According to HSE06, tetragonal Zn₂Hg₂MgSe₅ (#119) has a unit cell volume of 524.5 Å³, a number of atoms in the cell of 20 and a volume per atom of 26.23 Å³.
According to SevenNet-0 (machine-learned potential), trigonal NiGe₄ (#152) has a unit cell volume (15 atoms) of 259.0 Å³.
According to r2SCAN+SOC, orthorhombic AlMgYLa (#44) has a cell volume V of 216.6 Å³, a number of atoms in the cell of 8 and a volume per atom of 27.08 Å³.
At the PBE+U level, orthorhombic GaPt₉Eu₂ (#65) shows a unit cell volume (24 atoms) of 453.1 Å³ and a volume per atom of 18.88 Å³.
According to HSE06, cubic CdPd₇ (#225) has a unit cell volume (32 atoms) of 492.6 Å³.
According to r2SCAN, chalcopyrite AlAgTe₂ has a unit cell volume (16 atoms) of 491.7 Å³.
According to PET-OMAD-S (machine-learned potential), orthorhombic AlIr (#62) has a cell volume V (8 atoms) of 115.1 Å³.
At the PBE level, half-Heusler SnIrTa shows a cell volume V of 241.9 Å³ and a number of formula units Z of 4.
At the r2SCAN level, orthorhombic Mo₂Nb₃C (#63) shows a unit cell volume (24 atoms) of 359.5 Å³.
At the PET-OMat-S (machine-learned potential) level, tetragonal PbBi₂Ca (#123) shows a volume of the unit cell (Z = 1) of 125.0 Å³ and a volume per atom of 31.24 Å³.
At the SevenNet-l3i5 (machine-learned potential) level, hexagonal TlIr₂Li (#194) shows a unit cell volume of 136.4 Å³ and a number of atoms in the cell of 8.
At the PBEsol+D3(BJ) level, tetragonal ZnAgCuGeS₄ (#82) shows a unit cell volume of 306.3 Å³ and a number of atoms in the cell of 16.